{"formula": "YAu5", "sg": "F-43m", "xc": "SevenNet-0 (machine-learned potential)", "cell volume V [Å³]": 481.8, "number of atoms in the cell": 24}
{"formula": "bismuth monophosphide (BiP)", "sg": "F-43m", "xc": "DFT-PBEsol", "cell volume V (Z = 4) [Å³]": 263.4}
{"formula": "K2TaBr6", "sg": "Fm-3m", "xc": "DFT-PBEsol", "cell volume V (36 atoms) [Å³]": 1102, "volume per atom [Å³]": 30.61}
{"formula": "IrPdSi", "sg": "F-43m", "xc": "DFT-PBEsol", "cell volume V [Å³]": 176.3, "number of formula units Z": 4}
{"formula": "dimanganese phosphide (Mn₂P)", "sg": "I4/mcm", "xc": "hybrid DFT (HSE06)", "cell volume V [Å³]": 124.3, "number of formula units Z": 4, "volume per atom [Å³]": 10.36}
{"formula": "Ba₂ZnIn₃Ga₄", "sg": "P-4m2", "xc": "DFT (r2SCAN)", "cell volume V (10 atoms) [Å³]": 251.9, "volume per atom [Å³]": 25.19}
{"formula": "PrSCl", "sg": "P4/nmm", "xc": "DFT (r2SCAN)", "cell volume V (6 atoms) [Å³]": 136.8}
{"formula": "Li₂MnCoP₂", "sg": "P-4m2", "xc": "DFT-PBEsol", "cell volume V [Å³]": 79.01, "number of formula units Z": 1}
{"formula": "Ag₂Mn₂AlS₆", "sg": "C2/m", "xc": "DFT (r2SCAN)", "cell volume V (Z = 2) [Å³]": 406.8}
{"formula": "B1 tantalum(IV) carbide", "xc": "DFT-PBEsol", "cell volume V (8 atoms) [Å³]": 87.49}
{"formula": "Pb₂TiTcO₆", "sg": "Pc", "xc": "r²SCAN+U", "cell volume V (Z = 2) [Å³]": 251.2, "volume per atom [Å³]": 12.56}
{"formula": "Sc₃GaTe₆", "sg": "Cmc2₁", "xc": "r²SCAN+rVV10", "cell volume V [Å³]": 1152, "number of formula units Z": 4}
{"formula": "SrLa₃Al₄O₁₂", "sg": "P4/mmm", "xc": "DFT (r2SCAN)", "cell volume V [Å³]": 217.8, "number of atoms in the cell": 20}
{"formula": "TiPt2SSe5", "sg": "P3m1", "xc": "r²SCAN+rVV10", "cell volume V [Å³]": 193.5, "number of formula units Z": 1}
{"formula": "SnSi₂N₄", "sg": "Imma", "xc": "PET-MAD-S 1.6+D3(BJ) (machine-learned potential)", "cell volume V (Z = 4) [Å³]": 273.3}
{"formula": "zinc-blende mercury(II) selenide", "xc": "r²SCAN+rVV10", "cell volume V (8 atoms) [Å³]": 232.0}
{"formula": "BaScSe2", "sg": "R-3m", "xc": "SCAN", "cell volume V (hexagonal axes, 12 atoms) [Å³]": 321.1, "volume per atom [Å³]": 26.76}
{"formula": "Ba₃As₃P₃N₈O₆", "sg": "P1", "xc": "DFT-PBEsol", "remark": "doubtful: the cell isn't fully relaxed", "cell volume V [Å³]": 318.2, "number of atoms in the cell": 23}
{"formula": "Ca4Au4BiSb3", "sg": "P-43m", "xc": "r²SCAN+SOC", "cell volume V [Å³]": 313.0, "number of atoms in the cell": 12, "volume per atom [Å³]": 26.08}
{"formula": "ReAlSi", "sg": "P4/nmm", "xc": "DFT (r2SCAN)", "cell volume V [Å³]": 80.88, "number of formula units Z": 2}
{"formula": "CsSi2P3", "sg": "P-4m2", "xc": "r²SCAN+rVV10", "cell volume V [Å³]": 569.5, "number of formula units Z": 4}
{"formula": "Ge₂BiSbTe₅", "sg": "P1", "xc": "MACE-MPA-0 (machine-learned potential)", "cell volume V [Å³]": 298.9, "number of formula units Z": 1}
{"formula": "NiPt₂Rh", "sg": "P4/mmm", "xc": "DFT-PBEsol", "cell volume V (4 atoms) [Å³]": 54.43}
{"formula": "PbBeZn₂S₄", "sg": "P3m1", "xc": "DFT (r2SCAN)", "cell volume V [Å³]": 168.6, "number of formula units Z": 1}